First-principles data

CuMnSI (Cc, #9) by DFT-HSE06 => cell volume (Z = 4) 410.6 Å³
KCuO2 (Cmcm, #63) by DFT-r2SCAN => cell volume (16 atoms) 276.3 Å³
Al5PAs3Sb (R3m) by vdW-DF3-opt2 => cell volume (hexagonal axes, 30 atoms) 716.1 Å³, volume per atom 23.87 Å³
Mn2Nb2O7 (C2/m) by DFT-PBEsol (remark: not the ground state) => cell volume 303.9 Å³, number of formula units Z 2
Ca3Ni7B2 (R-3m, #166) by DFT-r2SCAN => cell volume (hexagonal axes) 475.2 Å³, number of atoms in the cell 36, volume per atom 13.20 Å³
RhCu2Al3 (P-3m1, #164) by DFT-HSE06 => cell volume 79.06 Å³, number of atoms in the cell 6
Pt4SiGe3 (Pm, #6) by rSCAN => cell volume (8 atoms) 129.1 Å³
CaCdOS (P63mc) by r2SCAN+D4 => cell volume 154.7 Å³, number of formula units Z 2
Ba2PdO3 (Immm, #71) by r2SCAN+rVV10 => cell volume 207.0 Å³, number of formula units Z 2
Ru2Pd4NiPtGe4 (I-42m) by r2SCAN+rVV10 => cell volume (Z = 2) 358.7 Å³, volume per atom 14.95 Å³
Al4CO4 (Cmc2_1, #36) by DFT-PBEsol => cell volume 449.4 Å³, number of formula units Z 4
AgBiCl4 (C2/m, #12) by optB88-vdW => cell volume (Z = 2) 318.8 Å³
Cs2PtAuH6 (Fm-3m) by DFT-PBE => cell volume (Z = 4) 680.0 Å³
Cs4SrSn3Br12 (Im-3m, #229) by r2SCAN+rVV10 => cell volume (Z = 2) 1578 Å³
FeCo3 (Fm-3m) by DFT-r2SCAN => cell volume (16 atoms) 178.9 Å³
ThSi2-type BaGe2 by DFT (LDA) => cell volume (12 atoms) 314.8 Å³